Calculations on Zn₃BeS₄ (No. 121) (at a temperature of 300 K) with r2SCAN yield a 50% thermal conductivity accumulation frequency of 49 cm⁻¹ and a 90% thermal conductivity accumulation frequency of 94 cm⁻¹.
With r2SCAN+U, we obtain for wolframite-type FeNbO₄ (at a temperature of 300 K) a 50% thermal conductivity accumulation frequency of 86 cm⁻¹ and a 90% thermal conductivity accumulation frequency of 267 cm⁻¹.
Calculations on MgZrPt₂Sb₂ (No. 122) (at a temperature of 600 K) with r2SCAN yield a 50% thermal conductivity accumulation frequency of 46 cm⁻¹ and a 90% thermal conductivity accumulation frequency of 88 cm⁻¹.
Calculations on buetschliite-type K₂Mn(SeO₃)₂ (at a temperature of 300 K) with r2SCAN+U yield a 50% thermal conductivity accumulation frequency of 70 cm⁻¹ and a 90% thermal conductivity accumulation frequency of 221 cm⁻¹.
With r2SCAN, we obtain for La3AlVS7 (P63) (at 600 K) a 50% thermal conductivity accumulation frequency of 38 cm⁻¹ and a 90% thermal conductivity accumulation frequency of 121 cm⁻¹.
Calculations on HfZrGa (No. 69) (at a temperature of 300 K) with r2SCAN yield a 50% thermal conductivity accumulation frequency of 66 cm⁻¹ and a 90% thermal conductivity accumulation frequency of 138 cm⁻¹.
Calculations on NiPtIrO₆ (No. 163) (at a temperature of 300 K) with r2SCAN+U yield a 50% thermal conductivity accumulation frequency of 79 cm⁻¹ and a 90% thermal conductivity accumulation frequency of 157 cm⁻¹.
Calculations on corundum-type Mg₄Ta₂O₉ (at a temperature of 600 K) with r2SCAN yield a 50% thermal conductivity accumulation frequency of 70 cm⁻¹ and a 90% thermal conductivity accumulation frequency of 137 cm⁻¹.